DFT-LDA predicts that a (110)-oriented surface of monoclinic CsLiPbSe2 (space group #12) (8.6 Å film) has a surface ionization energy of 3.97 eV.
r2SCAN meta-GGA predicts that tetragonal NaBaClF2 (space group #99) has a volume of 23.0 Å³ per atom.
r2SCAN meta-GGA gives rhombohedral Ba3CdRuO6 (space group #167) an energy above hull of 0.0 meV/atom, a cohesive energy of 5.01 eV/atom and a density of 6.75 g/cm³.
r²SCAN+U shifted to the HSE06 gap predicts that orthorhombic Na2InVF8 (space group #65) has an onset of direct absorption at 1 per μm of 5.91 eV, a theoretical onset above band gap of 2.25 eV, an onset of direct absorption at 10 per μm of 7.25 eV, a direct absorption at 589 nm of 0.00 per μm and an efficiency of an ideal solar cell 0.5 μm thick by direct absorption of 0.0 %.
r²SCAN+U shifted to the HSE06 gap gives tetragonal MnCrGeO6 (space group #102) a theoretical onset above band gap of 0.11 eV, an onset of direct absorption at 10 per μm of 2.33 eV, a direct absorption at 589 nm of 0.00 per μm and an efficiency of an ideal solar cell 0.5 μm thick by direct absorption of 15.8 %.
r²SCAN+D4 gives monoclinic CdAl4O7 (space group #15) a mean electronic relative permittivity of 2.861 and a long-wavelength refractive index (mean over directions) of 1.692.
r²SCAN+rVV10 predicts that monoclinic CrPTeS3 (space group #12) has a mean Bader charge (Cr) of 1.28 e, a mean Bader charge (P) of 1.13 e, a mean Bader charge (Te) of -0.15 e and a mean Bader charge (S) of -0.75 e.
DFT (PBEsol) predicts that monoclinic Zn2Sn2S3Se (space group #8) (remark: without LO-TO splitting) has a highest zone-center phonon frequency of 355 cm⁻¹.
r²SCAN and r²SCAN+rVV10 gives tetragonal Al2GeTe (space group #122) a refractive indices for light polarised (across c) of 3.174 and a refractive indices for light polarised (along c) of 3.151.
r2SCAN meta-GGA predicts that Ni2Zn3Ge (space group Fd-3m) has a colour CIELAB (L*) of 82, a colour CIELAB (a*) of 0.00, a colour CIELAB (b*) of 5 and a colour CIELAB (C*) of 5.
HSE06 hybrid DFT predicts that triclinic C40H28N2NiO6 (space group #2) has a theoretical least direct gap of 2.18 eV.
optB88-vdW predicts that a (001)-oriented surface of cubic NbSi (space group #198) (5.0 Å film) has a density of states within about 0.2 eV of the Fermi level of 0.762 states/eV per atom.
HISS predicts that a neutral missing Cu atom (v_Cu) in trigonal Pt7Cu2 (space group #162) (27-atom cell) has a density of states within about 0.4 eV of the Fermi level of 0.589 states/eV per atom.
r2SCAN meta-GGA gives monoclinic InGaO3 (space group C2/m) a bulk modulus of 153 GPa.
r²SCAN+rVV10 predicts that rhombohedral Ag4Bi3GeTe8 (space group #166) has a theoretical band gap with spin-orbit coupling of 0.00 eV.
r2SCAN meta-GGA gives Na2ZnSe2 (space group Ibam) a volume of 23.6 Å³ per atom.
r²SCAN+rVV10 gives hexagonal LiLaBi (space group #194) a volume of 26.9 Å³ per atom.
r2SCAN meta-GGA predicts that cubic ZrPdPtIn (space group #216) has a shear modulus of 32.1 GPa, a Young's modulus of 90.3 GPa, a Poisson ratio of 0.41, a density of 11.8 g/cm³, a hydrostatic bulk modulus of 165 GPa and a universal anisotropy index of 2.9.
HSE06 + spin-orbit coupling predicts that holes in the valence band of tetragonal Zn2SnGeN4 (space group #82) has a Seebeck coefficient at 300 K (doping 1e+18 per cm³) of 650 μV/K, a Seebeck coefficient at 300 K (doping 1e+19 per cm³) of 452 μV/K, a Seebeck coefficient at 300 K (doping 1e+20 per cm³) of 257 μV/K and a Seebeck coefficient at 300 K (doping 1e+21 per cm³) of 92 μV/K.
DFT (PBEsol) gives monoclinic LiAuH2S2 (space group #6) a volume of 15.6 Å³ per atom.
r2SCAN meta-GGA predicts that tetragonal CoSn2 (space group #140) (-0.75% uniaxial strain along [001]) has a density of states within about 0.2 eV of the Fermi level of 0.439 states/eV per atom, an energy relative to the unstrained cell of 0.513 meV/atom and a uniaxial stress, positive in tension of -1.395 GPa.
r²SCAN+rVV10 predicts that triclinic AgPd2AuF8 (space group #2) has a mean Bader basin volume (Ag) of 15.9 Å³, a mean Bader basin volume (Pd) of 15.9 Å³, a mean Bader basin volume (Au) of 18.3 Å³ and a mean Bader basin volume (F) of 12.5 Å³.
r²SCAN shifted to the HSE06 gap predicts that monoclinic Ca2TeO5 (space group #15) has an onset of direct absorption at 1 per μm of 4.73 eV, a theoretical onset above band gap of 0.26 eV, an onset of direct absorption at 10 per μm of 5.55 eV, a direct absorption at 589 nm of 0.00 per μm and an efficiency of an ideal solar cell 0.5 μm thick by direct absorption of 0.0 %.
r²SCAN with HSE06 band edges predicts that As on S's site in pyrite-type CdS2 (space group Pa-3) (in the growth that favours it most) (remark: further charges may be stable) has a formation energy with Fermi level in mid gap of 1.10 eV.
r²SCAN with HSE06 band edges gives S on F's site in NdSF (space group P4/nmm) (in the growth that favours it most) (remark: further charges may be stable) a formation energy with Fermi level at valence band top (charge +1) of 0.99 eV and a formation energy with Fermi level at valence band top (charge -1) of 2.85 eV.
r²SCAN+rVV10 predicts that rhombohedral C8H12FeK2N12 (space group #148) has an isochoric specific heat at 298 K of 1.12 J/(g K).
DD-RSH-CAM gives a missing O atom (v_O) in triclinic Lu4Zr3O12 (space group #1) (site 1a at 0.57 0.12 0.46) (remark: further charges may be stable) a transition level above valence band (+2/+1) of 4.67 eV, a transition level below conduction band (+2/+1) of 2.56 eV, a transition level above valence band (+1/0) of 5.10 eV, a transition level below conduction band (+1/0) of 2.13 eV, a transition level above valence band (0/-1) of 6.05 eV and a transition level below conduction band (0/-1) of 1.18 eV.
a photodiode's simulation (drift-diffusion, with HSE06's gap and AMSET on r²SCAN's bands) gives orthorhombic LiGaO2 (space group #19) (wavelength: 193, thickness: 1200, diameter: 40, bias: 3, gap: HSE06, bands: semilocal) a photodiode bandwidth of 19.38 GHz, a quantum efficiency at 193 nm of 100 %, a bandwidth-efficiency product of 19.38 GHz and a saturation current density of 1651.8 A/cm².
spline MEAM (force field) gives cubic W (space group #223) (+0.75% biaxial strain in the (001) plane) a lowest optical phonon at the zone centre (negative if imaginary) of 59.51 cm⁻¹.
HSE06 hybrid DFT gives triclinic Cs4NaPbNS3 (space group #2) a volume of 36.5 Å³ per atom.
r2SCAN meta-GGA predicts that ZrGaAl (space group P-6m2) has an absorption of a small sphere in water (400 to 700 nm) of 11 μm²/μm³ and an absorption of a small sphere in water (700 to 1350 nm) of 5.5 μm²/μm³.
HSE06 hybrid DFT predicts that a neutral missing C atom (Va_C) (next to 6 V) in rhombohedral VTiCN (space group #160) (32-atom cell) has a density of states within about 0.4 eV of the Fermi level of 0.322 states/eV per atom.